Compound, Space group, Theory, Result
tetragonal ScSbSe, P4/nmm, rSCAN, unit-cell volume (Z = 2) 146.4 Å³
hexagonal CrBa₃N₃, P6₃/m, r2SCAN+rVV10, cell volume V (Z = 2) 319.0 Å³
hexagonal Al₃Zr₂Hf₂, P6/mmm, DFT-r2SCAN, conventional cell volume 135.4 Å³; number of atoms in the cell 7; volume per atom 19.34 Å³
tetragonal Ca₃PBrCl₂, P4/mmm, WC, cell volume 184.2 Å³; number of atoms in the cell 7